DFT results

[r²SCAN] Pa8ZrS17 (C2/m): resistivity × MFP, worst axis = 127 ×10⁻¹⁶ Ω m², charge-current spin polarization Pj = 100 %
[PET-OMat-S (machine-learned potential)] trigonal MgYAlSn2 (No. 156): V/N = 26.5 Å^3/atom
[HSE06+D3] trigonal zirconium(IV) sulfide (ZrS2) (No. 164): calculated minimum direct energy gap = 2.21 eV, density = 4.02 g/cm3, formation energy with respect to competing phases = -48 meV atom⁻¹ [experimental value: density 3.82 g/cm³ (pycnometry)]
[r²SCAN+rVV10 and r²SCAN] orthorhombic BaSrMgSbP (No. 36): C11 = 83.6 GPa, C12 = 28.8 GPa, C13 = 27.8 GPa, C22 = 62.3 GPa, C23 = 21.8 GPa, C33 = 62.9 GPa
[r²SCAN+rVV10] Sb52Te48 glass (remark: a learned potential made the glass; this method failed its lab check; its conductivities tend to be low): Allen-Feldman thermal conductivity at 100 K = 0.158 W/(m K), Allen-Feldman thermal conductivity at 150 K = 0.165 W/(m K), Allen-Feldman thermal conductivity at 200 K = 0.168 W/(m K), Allen-Feldman thermal conductivity at 250 K = 0.169 W/(m K), Allen-Feldman thermal conductivity at 400 K = 0.170 W/(m K), Allen-Feldman thermal conductivity at 500 K = 0.170 W/(m K)
[r²SCAN+rVV10] tetragonal MnIr (112) deposited on rhombohedral SrCN2 (01-12): minimum atom–atom distance between film and substrate = 2.05 Å, interface dipole = 1.64 eV
[HSE] monoclinic hafnium dioxide, Ti_i diffusion, q = +4 (remark: this method missed its lab check): migration energy along the [1 0 1] direction = 2.32 eV
[HSE] rhombohedral AlSnGeSb (No. 160): calculated energy gap = 0.71 eV
[r²SCAN] tetragonal Hf2MnPt (No. 123): free-carrier plasma energy without interband screening = 5.46 eV, lowest principal unscreened plasma frequency = 5.02 eV, first (lowest) plasmon energy = 14.02 eV, plasmonic quality factor −ε1/ε2 at 633 nm = 0.27, total solar absorptance of an opaque surface = 38 %, luminous transmittance of a 10 nm thick film = 33 %
[r²SCAN+U] monoclinic Be2CoCl6 (No. 15): energy separation to the next valence band of the same spin = 0.20 eV
[DFT-LDA] orthorhombic CuSnAsS4 (No. 74), neutral vacant S site (2-fold site), 28 atoms/cell: calculated E_LUMO − E_HOMO = 0.000 eV
[r²SCAN+rVV10] monoclinic Ba2CaIn2P4 (No. 12): band gap pressure coefficient = -39.1 meV/GPa, calculated change in band gap per unit volumetric strain = 1.88 eV, calculated aV (lowest direct gap) = 1.93 eV, bulk modulus = 48.1 GPa
[r²SCAN] ZB indium(III) phosphide: temperature coefficient of the conduction band edge at 300 K (fixed lattice) = -0.15 meV/K, fixed-lattice zero-point renormalisation of the conduction band edge = -20 meV, electron–phonon renormalisation of the conduction band minimum at 300 K with fixed lattice parameters = -54 meV
[r²SCAN] Ag2Au4In3 (C2/m): C46 = -3.8 GPa
[r²SCAN with HSE06 band edges] Ba2LaBiO6 (C2/m), Bi vacancy: E_ZPL (hole capture, initial charge -1) = 1.99 eV, Franck–Condon relaxation energy on hole trapping by the -1 charge state = 0.78 eV, mean phonon energy Eph for capture of a hole by the -1 charge state = 42 meV, Huang–Rhys factor S (lower bound, hole capture, q = -1) = 18.7, classical barrier ΔEb for non-radiative hole capture in the -1 charge state = 0.47 eV, emission peak energy for radiative hole capture in charge state -1 = 1.21 eV
[r²SCAN] orthorhombic Ti5Si2Bi2 (No. 64): N(EF) with SOC = 0.74 per eV per atom
[r²SCAN+rVV10] L10 NbIr (101) deposited on SnSe (100) [Pnma] (remark: this method failed a lab check: work of separation): ideal work of separation = 1.81 J/m^2
[HSE] cubic AlP (110)/cubic GaAs (110): valence band discontinuity ΔEv (positive if higher in AlP) = -1.19 eV
[r²SCAN+rVV10] C32H37BrO5 (P1): energy above hull (E_hull) = 179 meV atom⁻¹, cohesive energy Ec = 4.81 eV per atom, density = 1.44 g/cm3
[r²SCAN+U] triclinic Cu8Zn7Mo12O48 (No. 1): saturation magnetization = 0.018 T, spin polarisation P(EF) = -11 %
[PET-OMat-S (machine-learned potential)] hexagonal MgPd2Cd3 (No. 191): lowest optical phonon frequency at Γ (imaginary shown as negative) = -45.75 cm⁻¹
[r²SCAN] Mg2Au4Sn (C2/m): interband ε2 at 0.5 eV = 119, interband ε2 at 0.75 eV = 95, interband ε2 at 1 eV = 64, interband ε2 at 1.25 eV = 42, interband ε2 at 1.5 eV = 32, interband ε2 at 2 eV = 21
[r²SCAN] Co2H (Pbcn): magnetic moment = 1.10 μB/atom
[r²SCAN + spin-orbit coupling] monoclinic CuBeGaSe3 (No. 8), hole transport (remark: The undoped crystal's own electrons and holes change the coefficient by 10 μV/K or more up to 10¹⁸ per cm³ at 900 K, and the second set's often at heavier doping and lower temperature too. Those values hang on the gap, and on giving electrons and holes the same relaxation time. r2SCAN usually makes a gap too narrow. HSE06 gives these bands a gap of 1.78 eV): 600 K Seebeck coefficient when doped to 1e+18 carriers per cubic centimeter = 640 uV/K, 600 K Seebeck coefficient when doped to 1e+19 carriers per cubic centimeter = 442 uV/K, 600 K Seebeck coefficient when doped to 1e+20 carriers per cubic centimeter = 244 uV/K, 600 K Seebeck coefficient when doped to 1e+21 carriers per cubic centimeter = 67 uV/K